{"formula": "La2Co2Cu", "sg": "#71", "xc": "DFT (r2SCAN)", "per-atom electron population of the occupied La(5d) states": 2.5, "mean energy of the filled lanthanum 5d states measured from the Fermi level [eV]": -2.11, "per-atom electron population of the occupied La(4f) states": 0.2, "mean energy of the filled lanthanum 4f states measured from the Fermi level [eV]": -1.56, "per-atom electron population of the occupied Co(3d) states": 7.8, "mean energy of the filled cobalt 3d states measured from the Fermi level [eV]": -1.98}
{"formula": "Rh3SnB", "sg": "#140", "xc": "DFT (r2SCAN)", "Rh–B nearest-neighbor distance [Å]": 2.08, "Rh–Sn nearest-neighbor distance [Å]": 2.63}
{"formula": "Pb2BiSbTe5", "sg": "#1", "xc": "hybrid DFT (HSE06)", "calculated smallest direct gap [eV]": 1.031}
{"formula": "TiC(100) [Fm-3m]/WC(10-10) [P-6m2]", "xc": "r2SCAN+rVV10", "W_sep [J/m2]": 3.15, "shortest distance across the interface [Å]": 1.52, "junction contact potential [eV]": -0.885}
{"formula": "ordered ScSe0.8S0.2", "sg": "#71", "xc": "DFT (r2SCAN)", "EFG tensor eigenvalue Vzz for S [×10²¹ V/m²]": 1.36, "S quadrupolar asymmetry parameter ηQ": 0.78, "magnitude of CQ(S) [MHz]": 2.28, "highest zero-field quadrupole resonance frequency of the S nuclei [MHz]": 1.25}
{"formula": "Ga7P5Sb2", "sg": "R3m", "xc": "SevenNet-l3i5 (machine-learned potential)", "atomic volume [Å³/atom]": 23.1}
{"formula": "Mg8PtBi2", "sg": "#12", "xc": "DFT (r2SCAN)", "unscreened Drude plasma frequency ħω_p [eV]": 3.71, "minimum unscreened plasma energy over polarizations [eV]": 2.73, "position of the lowest plasmon resonance [eV]": 12.04, "absorptance averaged over the solar spectrum in the opaque limit [%]": 41, "T_vis of a 10 nm film [%]": 21, "energy width ΔE of the hyperbolic window [eV]": 0.00}
{"formula": "Na5MnO4 (110) surface", "sg": "#31", "case": "top layer Na, then Na and O", "xc": "r2SCAN+U", "depth of empty surface states below the conduction band minimum [eV]": 1.15, "mean in-plane tensile surface stress [N/m]": 0.2}